Calculated properties

Compound & Symmetry & Method & Result \\
\hline
tantalum titanium vanadium boride (Ta2TiVB4) & P2/m & GGA-PBEsol & volume of the conventional unit cell (8 atoms) 88.95 Å³ \\
lithium oxide (Li9O4) & P-31m & r²SCAN & volume of the conventional unit cell 222.0 Å³; number of formula units Z 2 \\
titanium gallium nitride (Ti6GaN) & R-3 & r²SCAN & volume of the conventional unit cell (hexagonal axes) 365.6 Å³; number of atoms in the cell 24 \\
C4GeSi3 & P3m1 & r²SCAN+rVV10 & volume of the conventional unit cell 85.44 Å³; number of formula units Z 1; volume per atom 10.68 Å³ \\